Computed values

Compound & Symmetry & Functional & Daylight transmittance of a metal's 10 nm film by DMFT [%] & Paramagnet's gap in DMFT's optics [eV] & Weight of the conductivity under 0.5 eV by DMFT, as a share of the bands' [%] & Absorption coefficient at 5000 nm by DMFT [per μm] & Reflectance at 5000 nm by DMFT [%] & Solar absorptance of a flat surface by DMFT [%] \\
\hline
Fe7Al & Im-3m, no. 229 & r2SCAN+DMFT at 600 K with a fixed double counting & 19 & 0.0 & 61 & 32.5 & 86 & 33.2 \\
tetragonal Fe3B & I-4 & r2SCAN+DMFT at 600 K with a fixed double counting & 19 & 0.0 & 89 & 34.9 & 87 & 34 \\